DFT results

DFT-r2SCAN predicts that the (001) surface of SrCuF4 (I4/mcm) (ending in half a plane of Cu over 2 F) has an atom-projected moment m of the Cu atoms closest to the surface of 0.74 Bohr magnetons.
r²SCAN+U gives the (0001) surface of Ba3MnNb2O9 (P-3m1) (ending in half a plane of Mn over Ba) an atom-projected moment m of the Mn atoms closest to the surface of 3.72 Bohr magnetons.
DFT-r2SCAN predicts that the (102) facet of tetragonal barium neodymium cobalt sulfide (BaNd₂CoS₅) (I4/mcm) (top layer Nd, then S) (remark: 4f moments left out) has an atom-projected moment m of the Co atoms closest to the surface of 2.26 Bohr magnetons.
DFT-r2SCAN predicts that the (101̄) facet of monoclinic manganese niobium oxide (MnNb₃O₆) (C2/m) (top layer 4 O, then half a plane of Mn and Nb) has an atom-projected moment m of the Mn atoms closest to the surface of 4.09 Bohr magnetons.
DFT-r2SCAN predicts that the (111) facet of cubic V-Mn-Ga compound V₆MnGa (Pm3̄) (top layer half a plane of Ga, then 3 V) has an atom-projected moment m of the V atoms closest to the surface of 1.81 Bohr magnetons and an atom-projected moment m of the Mn atoms closest to the surface of 2.20 Bohr magnetons.
r²SCAN+U gives the (011̄5) facet of rhombohedral Ba₂MnB₆O₁₂ (R3̄) (top layer O, then O, O and B) an atom-projected moment m of the Mn atoms closest to the surface of 4.10 Bohr magnetons.